{"compound": "SnHgMg2S3Te", "space_group": "Imm2, #44", "method": "DFT (r2SCAN)", "cell volume V (Z = 4) [Å³]": 755.4}
{"compound": "LaC", "space_group": "I4/mmm", "method": "r2SCAN+rVV10", "cell volume V [Å³]": 80.88, "number of atoms in the cell": 4}
{"compound": "Zr2TiVSi4", "space_group": "Pmm2, #25", "method": "DFT-PBEsol", "volume of the unit cell [Å³]": 126.8, "number of formula units Z": 1, "volume per atom [Å³]": 15.85}
{"compound": "BaTb2CoO5", "space_group": "Immm, #71", "method": "DFT (r2SCAN)", "unit-cell volume [Å³]": 249.8, "number of atoms in the cell": 18}